* SiBPO₆ (C2): r2SCAN density 2.63 g/cm³, energy above competing phases 35 meV/atom, cohesive energy 6.10 eV/atom
* CoIrP (Pnma): r2SCAN density 12.06 g/cm³, cohesive energy 5.40 eV/atom, states at Fermi level 0.386 per eV per atom